When C (diamond, Fd-3m) at ambient pressure is measured, the linear thermal expansion coefficient is 1 10⁻⁶/K (298 K), the Grüneisen parameter is 1.1 (293 K, from expansion), the heat capacity is 6.2 J/(mol K) (300 K, type IIa) and the standard entropy is 2.377 J/(mol K) (298 K). Within DFT-PBE, C [Fd-3m] (at 12 GPa) is found to have a direction-averaged CLTE at 300 K of 0.932 ppm/K, a Grüneisen constant γ at 300 K of 0.732, a constant-pressure heat capacity at 300 K of 6.086 J/(mol K) and a S(298.15 K) of 2.297 J/(mol K).